## rhombohedral NiTeSe₂ (space group R-3m)
r2SCAN results
unit cell volume (hexagonal axes): 271.6 Å³
number of formula units Z: 3

## ilmenite-type manganese metagermanate (space group R-3)
r2SCAN results
unit cell volume (hexagonal axes): 313.2 Å³
number of formula units Z: 6

## rhombohedral Ba₄Nb₂WO₁₂ (space group R-3m)
r2SCAN results
unit cell volume (hexagonal axes): 822.5 Å³
number of atoms in the cell: 57

## tetragonal In₂GaSb₃ (space group I-4m2)
r2SCAN results
unit cell volume (12 atoms): 397.3 Å³
volume per atom: 33.11 Å³